First-principles data

Compound	Symmetry	Method	Result
rhombohedral InCrO3	R-3	r2SCAN+U	magnetic transition temperature (MFA) 22 K; θCW 22 K; energy width of the spin-wave spectrum 7.7 meV
monoclinic NaMnZr2F11	C2/m	r2SCAN+U	magnetic transition temperature (MFA) 1.7 K; θCW -1.9 K
cubic CaYRu4	F-43m	r2SCAN meta-GGA	magnetic transition temperature (MFA) 764 K; θCW 764 K; energy width of the spin-wave spectrum 683 meV
C18H16CuNa2O16	P-1	r2SCAN+rVV10	magnetic transition temperature (MFA) 0.20 K; θCW 0.20 K; energy width of the spin-wave spectrum 0.21 meV
Na2CoF4	Pbam	r2SCAN+U	magnetic transition temperature (MFA) 7.0 K; θCW 5.7 K; energy width of the spin-wave spectrum 2.3 meV; minimum magnon velocity v_min 0.03 km/s
BaSrCoWO6	R3m	r2SCAN+U	magnetic transition temperature (MFA) 33 K; θCW -33 K; energy width of the spin-wave spectrum 5.7 meV; maximum spin-wave velocity 4.9 km/s; minimum magnon velocity v_min 0.46 km/s
Ti3Ir2Au	P4/mmm	r2SCAN meta-GGA	magnetic transition temperature (MFA) 359 K; θCW 359 K; energy width of the spin-wave spectrum 593 meV
rhombohedral Mn(CO3)2 (manganese(IV) carbonate)	R-3	r2SCAN+U+rVV10	magnetic transition temperature (MFA) 95 K; θCW 95 K